{"compound": "TlMgTeI", "space_group": "P3m1", "method": "r2SCAN+SOC", "r2SCAN-calculated gap including spin-orbit effects [eV]": 1.79}
{"compound": "TlCd2InF8", "space_group": "P2/m", "method": "r2SCAN+SOC", "r2SCAN-calculated gap including spin-orbit effects [eV]": 2.48}
{"compound": "ZrS2I2", "space_group": "No. 2", "method": "r2SCAN+SOC", "r2SCAN-calculated gap including spin-orbit effects [eV]": 1.43}
{"compound": "Mo2WTe2Se4", "space_group": "No. 156", "method": "r2SCAN+SOC", "r2SCAN-calculated gap including spin-orbit effects [eV]": 0.27}